DFT results

formula & symmetry & theory & remark & onset of direct absorption at 1 per μm [eV] & theoretical onset above band gap [eV] & onset of direct absorption at 10 per μm [eV] & direct absorption at 589 nm [per μm] & efficiency of an ideal solar cell 0.5 μm thick by direct absorption [%] \\
\hline
Tl2BiF5 & Immm, no. 71 & r²SCAN shifted to the HSE06 gap + SOC & - & 3.93 & 0.00 & 4.02 & 0.00 & 0.1 \\
Rb2ThI2Cl4 & I4/mmm, no. 139 & r²SCAN+rVV10 shifted to the HSE06 gap & - & 5.25 & 0.21 & 5.34 & 0.00 & 0.0 \\
Li2FeP2O7 & P21, no. 4 & r²SCAN+U shifted to the HSE06 gap & - & 5.71 & 1.53 & 6.63 & 0.00 & 0.0 \\
C11H18N2Sn & P-1, no. 2 & r²SCAN+rVV10 shifted to the HSE06 gap & - & 3.93 & 0.00 & 4.03 & 0.00 & 0.1 \\
Cs2Mn3S4 & C222, no. 21 & r²SCAN+rVV10 shifted to the HSE06 gap & - & 3.40 & 0.23 & 3.73 & 0.00 & 1.6 \\
Co2Te3O7(SeO3) & Pnma & r²SCAN+U shifted to the HSE06 gap & - & 3.85 & 0.06 & 4.17 & 0.00 & 0.2 \\
SiCl3F & Pnma, no. 62 & r²SCAN+rVV10 shifted to the HSE06 gap & - & 7.67 & 0.34 & 8.11 & 0.00 & 0.0 \\
Ba2Ga(OH)7 & C2/c, no. 15 & r²SCAN shifted to the HSE06 gap & - & 5.98 & 0.13 & 6.86 & 0.00 & 0.0 \\
C10H14ClNO3 & P21, no. 4 & r²SCAN+rVV10 shifted to the HSE06 gap & - & 4.72 & 0.00 & 4.73 & 0.00 & 0.0 \\
LiAgPbBr4 & Imma, no. 74 & r²SCAN shifted to the HSE06 gap + SOC & - & 3.45 & 0.13 & 3.60 & 0.00 & 1.4 \\
K2MoO2S2 & C2/c, no. 15 & r²SCAN+rVV10 shifted to the HSE06 gap & - & 3.06 & 0.27 & 3.11 & 0.00 & 3.5 \\
LiY(BH4)4 & P-42m, no. 111 & r²SCAN+rVV10 shifted to the HSE06 gap & - & 7.25 & 0.31 & 7.43 & 0.00 & 0.0 \\
Rb3HSe2O8 & C2/c, no. 15 & r²SCAN shifted to the HSE06 gap & - & 6.71 & 0.74 & 7.15 & 0.00 & 0.0 \\
K2Na2Sm4Nb2O13 & C2/c, no. 15 & r²SCAN shifted to the HSE06 gap & 4f levels left out & 5.53 & 0.01 & 5.78 & 0.00 & 0.0 \\
LiRaVF6 & C2 & r²SCAN+U shifted to the HSE06 gap & - & 7.22 & 3.48 & 7.65 & 0.00 & 0.1 \\
LiAlVF6 & P-31c & r²SCAN+U shifted to the HSE06 gap & - & 6.32 & 1.58 & 9.90 & 0.00 & 0.0 \\